compound & space group & functional & result \\
\hline
GeBi2Te4 & R-3m, no. 166 & DFT (LDA) & unit cell volume (hexagonal axes, 21 atoms) 650.4 Å³ \\
ReSTe & F-43m, no. 216 & HISS & unit cell volume 1011 Å³; number of atoms in the cell 48; volume per atom 21.05 Å³ \\
Na2HgSiS3Se & Cm, no. 8 & DFT-HSE06 & unit cell volume 379.5 Å³; number of formula units Z 2 \\
Ru4Pd2Ag7Zn2Ge2Si & P4/mmm, no. 123 & DFT-PBEsol & unit cell volume (18 atoms) 263.9 Å³ \\
GdIrSi3 & I4mm, no. 107 & DFT-HSE06 & unit cell volume (10 atoms) 171.1 Å³ \\
MgYCu4 & F-43m, no. 216 & DFT-PBEsol & unit cell volume 362.1 Å³; number of atoms in the cell 24 \\
WSiGe & Pmmn, no. 59 & MACE-MPA-0 (machine-learned potential) & unit cell volume (12 atoms) 172.4 Å³; volume per atom 14.36 Å³ \\
ordered Sc0.5In0.5N & R-3m, no. 166 & r²SCAN+rVV10 & unit cell volume (hexagonal axes) 144.0 Å³; number of atoms in the cell 12 \\
BaPd2Bi2 & P4/mmm, no. 123 & PET-OMat-S (machine-learned potential) & unit cell volume (5 atoms) 140.0 Å³ \\
ZrTi3VN5 & I4mm, no. 107 & DFT-PBE & unit cell volume (20 atoms) 201.0 Å³; volume per atom 10.05 Å³ \\
Mg6ZrSn & Amm2, no. 38 & GAM & unit cell volume (16 atoms) 352.3 Å³ \\
CoV2O6 & C2, no. 5 & r²SCAN+U & unit cell volume (Z = 2) 297.9 Å³ \\